First-principles data

We ran r2SCAN+U on CoMg₂MoO₆ in R3 and found that its volume of the conventional unit cell (hexagonal axes) is 316.5 Å³, its number of formula units Z is 3 and its volume per atom is 10.55 Å³.